Computed values

Crystal; Symmetry; Functional; Result
TiRa₄O₆; Amm2, orthorhombic; DFT (r2SCAN); "conventional cell volume 841.7 Å³; number of formula units Z 4"
Ta₃AcO₉; Pnma, orthorhombic; DFT (r2SCAN); "unit cell volume 649.0 Å³; number of atoms in the cell 52"
CuScHf; P4/mmm, tetragonal; DFT (r2SCAN); cell volume (Z = 2) 113.5 Å³
BiAsO; P21/m; DFT (r2SCAN); cell volume (6 atoms) 123.1 Å³
UB₂O₆; C2, monoclinic; rVV10; "unit cell volume (Z = 2) 232.9 Å³; volume per atom 12.94 Å³"
BaCa3F4Cl4; I4mm; DFT (PBE); volume of the unit cell (24 atoms) 469.3 Å³
PtRu; Pmma, orthorhombic; DFT (r2SCAN); unit cell volume (4 atoms) 57.63 Å³
hexagonal close-packed Y; -; DFT (PBEsol); volume of the conventional unit cell (2 atoms) 62.54 Å³
IrPt4; I4/m; DFT (PBE); "cell volume 153.8 Å³; number of atoms in the cell 10"
Sn₂Cs₂BrCl₅; Pmc2₁, orthorhombic; r²SCAN+rVV10; "cell volume V 688.0 Å³; number of formula units Z 2; volume per atom 34.40 Å³"
V5Co; P2/m; r²SCAN+rVV10; "conventional cell volume 74.76 Å³; number of atoms in the cell 6"
SnSi₂O₆; C222, orthorhombic; PET-OMat-S (machine-learned potential); "cell volume V 297.2 Å³; number of atoms in the cell 18"